As2 La1 Pt2 [I4/mmm, No. 139] was studied in DFT (r2SCAN), where its unit cell volume (Z = 2) equals 202.2 Å³.
N3 Nb2 Ti1 [I4/mmm, No. 139] was studied in MACE-MPA-0 (machine-learned potential), where its unit cell volume (12 atoms) equals 125.7 Å³.
Within MACE-MPA-0 (machine-learned potential), MgCdCoAs2O8 [P1] is found to have a unit cell volume of 175.7 Å³, a number of formula units Z of 1 and a volume per atom of 13.52 Å³.
BST50 [Fm-3m, No. 225] was studied in rev-vdW-DF2, where its unit cell volume equals 495.2 Å³, its number of atoms in the cell equals 40 and its volume per atom equals 12.38 Å³.
Within MACE-MPA-0 (machine-learned potential), Br4 Cs1 K1 Pd1 [I-4m2, No. 119] is found to have a unit cell volume of 593.2 Å³ and a number of formula units Z of 2.
Au1 Cu1 Ga2 Zr2 [P3m1, No. 156] was studied in DFT (r2SCAN), where its unit cell volume (Z = 1) equals 105.5 Å³ and its volume per atom equals 17.58 Å³.
Within r2SCAN+rVV10, Cs4 S1 Se1 [P4/mmm, No. 123] is found to have a unit cell volume (6 atoms) of 276.7 Å³ and a volume per atom of 46.11 Å³.
Cd1 Cl2 Cu2 O8 Te3 [P2/c, No. 13] was studied in r2SCAN+rVV10, where its unit cell volume (32 atoms) equals 524.8 Å³ and its volume per atom equals 16.40 Å³.
Co2 Pt1 Ru1 Si4 [R-3m, No. 166] was studied in SevenNet-0 (machine-learned potential) (remark: doubtful: it relaxed to a cell whose proportions differ from the given one's by over 8%), where its unit cell volume (hexagonal axes) equals 297.4 Å³ and its number of atoms in the cell equals 24.
Within DFT-PBE, Dy2 Tl1 [P6₃/mmc, No. 194] is found to have a unit cell volume of 170.5 Å³ and a number of formula units Z of 2.
Al6 Cu5 Li1 Te12 [C2, No. 5] was studied in DFT (r2SCAN), where its unit cell volume equals 1328 Å³ and its number of atoms in the cell equals 48.
Within r2SCAN+rVV10, C₁₇H₁₁Cl₂N₃O [P-1, No. 2] is found to have a unit cell volume (Z = 2) of 745.3 Å³ and a volume per atom of 10.96 Å³.
Within DFT (r2SCAN), Fe1 Rh1 Sb1 [F-43m, No. 216] is found to have a unit cell volume of 220.8 Å³ and a number of formula units Z of 4.
Within DFT (r2SCAN), Co3 Cu1 Ni1 Ru3 [Pmm2, No. 25] (remark: doubtful) is found to have a unit cell volume (8 atoms) of 96.74 Å³.
zircon-type lutetium orthovanadate [I4₁/amd, No. 141] was studied in r2SCAN0, where its unit cell volume (24 atoms) equals 302.4 Å³.
Al1 Ga1 La2 O6 [R-3, No. 148] was studied in DFT (r2SCAN), where its unit cell volume (hexagonal axes) equals 340.8 Å³ and its number of atoms in the cell equals 30.
Within SG4, HfTiIr2Cu2Ga2 [P-4m2] is found to have a unit cell volume of 115.5 Å³ and a number of formula units Z of 1.
Within DFT (r2SCAN), stannite copper cadmium tin selenide is found to have a unit cell volume of 393.4 Å³ and a number of atoms in the cell of 16.
Within DFT (r2SCAN), Cu4 S2 Se1 Te1 [P1, No. 1] is found to have a unit cell volume (16 atoms) of 312.5 Å³.
CaNiAgSi2 [I-4m2] was studied in DFT (r2SCAN), where its unit cell volume (10 atoms) equals 170.3 Å³ and its volume per atom equals 17.03 Å³.
As1 Ir1 P1 Si1 [P2₁/c, No. 14] was studied in DFT (r2SCAN), where its unit cell volume equals 539.8 Å³ and its number of atoms in the cell equals 32.
zirconium trisulfide [P2₁/m, No. 11] was studied in rVV10, where its unit cell volume (Z = 2) equals 171.3 Å³.
Within SevenNet-0 (machine-learned potential), Al7 Nb2 Ni2 Ta1 [Cm, No. 8] is found to have a unit cell volume of 366.8 Å³, a number of formula units Z of 2 and a volume per atom of 15.28 Å³.
Co3 Ru1 [R-3m, No. 166] was studied in DFT (r2SCAN), where its unit cell volume (hexagonal axes, 12 atoms) equals 142.6 Å³.